First-principles data

Calculations on AsInS3 (Cmc21, No. 36) with r2SCAN+rVV10 shifted to the HSE06 gap yield a calculated onset above band gap of 0.62 eV, an onset of direct absorption at 10 per μm of 2.42 eV, a direct absorption at 589 nm of 0.65 per μm and an efficiency of an ideal solar cell 0.5 μm thick by direct absorption of 12.9 %. With r2SCAN shifted to the HSE06 gap, we obtain for GdH3 (P63/mmc) a calculated onset above band gap of 2.01 eV, an onset of direct absorption at 10 per μm of 2.56 eV, a direct absorption at 589 nm of 0.19 per μm and an efficiency of an ideal solar cell 0.5 μm thick by direct absorption of 0.2 %. With r2SCAN+rVV10 shifted to the HSE06 gap, we obtain for Br6ClNb3Se (P3m1, No. 156) a calculated onset above band gap of 0.00 eV, an onset of direct absorption at 10 per μm of 1.86 eV, a direct absorption at 589 nm of 3.8 per μm and an efficiency of an ideal solar cell 0.5 μm thick by direct absorption of 30.5 %. Calculations on monoclinic As2Se3 with r2SCAN+rVV10 shifted to the HSE06 gap yield a calculated onset above band gap of 0.31 eV, an onset of direct absorption at 10 per μm of 2.51 eV, a direct absorption at 589 nm of 0.00 per μm and an efficiency of an ideal solar cell 0.5 μm thick by direct absorption of 14.1 %. Calculations on Cu2FeInS4 (I-42m, No. 121) with r2SCAN shifted to the HSE06 gap yield a calculated onset above band gap of 0.06 eV, an onset of direct absorption at 10 per μm of 1.84 eV, a direct absorption at 589 nm of 15 per μm and an efficiency of an ideal solar cell 0.5 μm thick by direct absorption of 30.8 %. Calculations on Ca2Na4P4Si (Cc, No. 9) with r2SCAN shifted to the HSE06 gap yield a calculated onset above band gap of 0.29 eV, an onset of direct absorption at 10 per μm of 3.01 eV, a direct absorption at 589 nm of 2.1 per μm and an efficiency of an ideal solar cell 0.5 μm thick by direct absorption of 20.9 %. With r2SCAN shifted to the HSE06 gap, we obtain for BaMgO8Ru2 (P-3, No. 147) a calculated onset above band gap of 0.05 eV, an onset of direct absorption at 10 per μm of 2.81 eV, a direct absorption at 589 nm of 0.00 per μm and an efficiency of an ideal solar cell 0.5 μm thick by direct absorption of 8.3 %. Calculations on CoCuHfS4 (Imma, No. 74) with r2SCAN shifted to the HSE06 gap yield a calculated onset above band gap of 0.09 eV, an onset of direct absorption at 10 per μm of 1.40 eV, a direct absorption at 589 nm of 28 per μm and an efficiency of an ideal solar cell 0.5 μm thick by direct absorption of 30.5 %. With r2SCAN+rVV10 shifted to the HSE06 gap, we obtain for TlTbSe2 (R-3m) (remark: 4f levels left out) a calculated onset above band gap of 1.02 eV, an onset of direct absorption at 10 per μm of 3.35 eV, a direct absorption at 589 nm of 0.00 per μm and an efficiency of an ideal solar cell 0.5 μm thick by direct absorption of 4.9 %. With r2SCAN shifted to the HSE06 gap, we obtain for Rb3BiSb2O6 (P-3m1) a calculated onset above band gap of 0.02 eV, an onset of direct absorption at 10 per μm of 3.37 eV, a direct absorption at 589 nm of 0.00 per μm and an efficiency of an ideal solar cell 0.5 μm thick by direct absorption of 13.2 %. With r2SCAN shifted to the HSE06 gap, we obtain for Cd2KP3Zn2 (R-3m, No. 166) a calculated onset above band gap of 0.07 eV, an onset of direct absorption at 10 per μm of 2.49 eV, a direct absorption at 589 nm of 3.5 per μm and an efficiency of an ideal solar cell 0.5 μm thick by direct absorption of 28.4 %. Calculations on BaCaTe2 (I41/amd, No. 141) with r2SCAN shifted to the HSE06 gap + spin-orbit coupling yield a calculated onset above band gap of 0.52 eV, an onset of direct absorption at 10 per μm of 3.08 eV, a direct absorption at 589 nm of 0.00 per μm and an efficiency of an ideal solar cell 0.5 μm thick by direct absorption of 9.2 %. With r2SCAN shifted to the HSE06 gap, we obtain for N2SrZr (P4/nmm, No. 129) a calculated onset above band gap of 0.00 eV, an onset of direct absorption at 10 per μm of 3.60 eV, a direct absorption at 589 nm of 0.00 per μm and an efficiency of an ideal solar cell 0.5 μm thick by direct absorption of 15.8 %. With r2SCAN shifted to the HSE06 gap, we obtain for Hf2N2O (P1, No. 1) a calculated onset above band gap of 0.32 eV, an onset of direct absorption at 10 per μm of 3.65 eV, a direct absorption at 589 nm of 0.00 per μm and an efficiency of an ideal solar cell 0.5 μm thick by direct absorption of 12.7 %. With r2SCAN+rVV10 shifted to the HSE06 gap, we obtain for Al2SnSe4 (I4/m) a calculated onset above band gap of 0.30 eV, an onset of direct absorption at 10 per μm of 1.88 eV, a direct absorption at 589 nm of 19 per μm and an efficiency of an ideal solar cell 0.5 μm thick by direct absorption of 23.3 %. With r2SCAN shifted to the HSE06 gap, we obtain for O4ScV (P21/c, No. 14) a calculated onset above band gap of 0.17 eV, an onset of direct absorption at 10 per μm of 2.96 eV, a direct absorption at 589 nm of 0.00 per μm and an efficiency of an ideal solar cell 0.5 μm thick by direct absorption of 13.9 %. Calculations on Rb2GeBr4 (I4/mmm) with r2SCAN+rVV10 shifted to the HSE06 gap yield a calculated onset above band gap of 0.00 eV, a direct absorption at 589 nm of 11 per μm and an efficiency of an ideal solar cell 0.5 μm thick by direct absorption of 31.2 %. Calculations on Hf2Mg3N6Zr (C2/m, No. 12) with r2SCAN shifted to the HSE06 gap yield a calculated onset above band gap of 1.17 eV, an onset of direct absorption at 10 per μm of 3.37 eV, a direct absorption at 589 nm of 0.00 per μm and an efficiency of an ideal solar cell 0.5 μm thick by direct absorption of 1.4 %. With r2SCAN+U+rVV10 shifted to the HSE06 gap, we obtain for Br9Rb3V2 (P63/mmc, No. 194) a calculated onset above band gap of 0.33 eV, an onset of direct absorption at 10 per μm of 3.36 eV, a direct absorption at 589 nm of 0.00 per μm and an efficiency of an ideal solar cell 0.5 μm thick by direct absorption of 10.8 %. Calculations on Sn4GeTe5 (I4) with r2SCAN shifted to the HSE06 gap + spin-orbit coupling yield a calculated onset above band gap of 0.03 eV, an onset of direct absorption at 10 per μm of 0.81 eV, a direct absorption at 589 nm of 130 per μm and an efficiency of an ideal solar cell 0.5 μm thick by direct absorption of 7.9 %. Calculations on BrCl6HV (P1, No. 1) with r2SCAN+rVV10 shifted to the HSE06 gap yield a calculated onset above band gap of 0.11 eV, an onset of direct absorption at 10 per μm of 2.45 eV, a direct absorption at 589 nm of 0.00 per μm and an efficiency of an ideal solar cell 0.5 μm thick by direct absorption of 9.0 %. With r2SCAN+rVV10 shifted to the HSE06 gap, we obtain for KMg2RbSb2 (P4mm, No. 99) a calculated onset above band gap of 0.29 eV, an onset of direct absorption at 10 per μm of 2.81 eV, a direct absorption at 589 nm of 1.5 per μm and an efficiency of an ideal solar cell 0.5 μm thick by direct absorption of 18.0 %. Calculations on CrCsTe3Zn (P21/m, No. 11) with r2SCAN+rVV10 shifted to the HSE06 gap yield a calculated onset above band gap of 0.30 eV, an onset of direct absorption at 10 per μm of 1.67 eV, a direct absorption at 589 nm of 18 per μm and an efficiency of an ideal solar cell 0.5 μm thick by direct absorption of 20.4 %. With r2SCAN+U shifted to the HSE06 gap, we obtain for FMn6O11 (P1, No. 1) a calculated onset above band gap of 0.35 eV, an onset of direct absorption at 10 per μm of 1.98 eV, a direct absorption at 589 nm of 29 per μm and an efficiency of an ideal solar cell 0.5 μm thick by direct absorption of 20.4 %. With r2SCAN shifted to the HSE06 gap, we obtain for Au4Hf2Sn4Zr (I-42m, No. 121) a calculated onset above band gap of 0.68 eV, an onset of direct absorption at 10 per μm of 1.61 eV, a direct absorption at 589 nm of 67 per μm and an efficiency of an ideal solar cell 0.5 μm thick by direct absorption of 11.1 %. Calculations on BaNp2O7Rb2 (I4/mmm, No. 139) with r2SCAN shifted to the HSE06 gap yield a calculated onset above band gap of 0.46 eV, an onset of direct absorption at 10 per μm of 4.01 eV, a direct absorption at 589 nm of 0.00 per μm and an efficiency of an ideal solar cell 0.5 μm thick by direct absorption of 3.8 %. Calculations on CeBr3Cl (Imma) with r2SCAN+rVV10 shifted to the HSE06 gap yield a calculated onset above band gap of 0.23 eV, an onset of direct absorption at 10 per μm of 2.61 eV, a direct absorption at 589 nm of 0.32 per μm and an efficiency of an ideal solar cell 0.5 μm thick by direct absorption of 17.4 %. With r2SCAN shifted to the HSE06 gap, we obtain for BiInMg2O6 (R3, No. 146) a calculated onset above band gap of 0.14 eV, an onset of direct absorption at 10 per μm of 3.35 eV, a direct absorption at 589 nm of 0.00 per μm and an efficiency of an ideal solar cell 0.5 μm thick by direct absorption of 7.7 %. With r2SCAN shifted to the HSE06 gap, we obtain for AuCuS4 (P21/m, No. 11) a calculated onset above band gap of 0.56 eV, an onset of direct absorption at 10 per μm of 1.91 eV, a direct absorption at 589 nm of 31 per μm and an efficiency of an ideal solar cell 0.5 μm thick by direct absorption of 17.1 %. Calculations on Br6HgMnNa2 (R3, No. 146) with r2SCAN+U+rVV10 shifted to the HSE06 gap yield a calculated onset above band gap of 0.61 eV, an onset of direct absorption at 10 per μm of 3.16 eV, a direct absorption at 589 nm of 0.00 per μm and an efficiency of an ideal solar cell 0.5 μm thick by direct absorption of 5.2 %. Calculations on Bi2CsEu2Rb (P4mm, No. 99) with r2SCAN+rVV10 shifted to the HSE06 gap yield a calculated onset above band gap of 0.20 eV, an onset of direct absorption at 10 per μm of 1.68 eV, a direct absorption at 589 nm of 6.1 per μm and an efficiency of an ideal solar cell 0.5 μm thick by direct absorption of 27.2 %. With r2SCAN+rVV10 shifted to the HSE06 gap, we obtain for BiPSe4 (C2/c, No. 15) a calculated onset above band gap of 0.34 eV, an onset of direct absorption at 10 per μm of 1.94 eV, a direct absorption at 589 nm of 14 per μm and an efficiency of an ideal solar cell 0.5 μm thick by direct absorption of 23.8 %.